Simulation summary

Compound & Symmetry & Theory & Result \\
\hline
Cs$_2$HgTiS$_4$ & Fddd & HSE06 & calculated electronic band gap 3.5 eV \\
Sr2Ag6Sn & P-3m1 & r2SCAN & R(450 nm) 66 %; R(550 nm) 70 %; R(633 nm) 70 %; R(650 nm) 69 % \\
Ca$_3$Ni$_4$Sn$_4$ & I-43m & r2SCAN & magnetic moment 0.1 μ_B/atom \\
Nb$_6$VAl & Pm-3 & r2SCAN & magnetic moment 0.2 μ_B/atom \\